Calculations on the lead neptunium bromide PbNp<sub>2</sub>Br<sub>8</sub> (C2/m, monoclinic) with r2SCAN+rVV10 yield a hole mass within layers of 5.6 m_e, a hole density of states mass of 9.0 m_e, an effective density of valence states at 300 K of 6.8e+20 per cm³, a distance to the next valence band of its spin of 0.00 eV and a distance to the valence top of the other spin of 1.02 eV.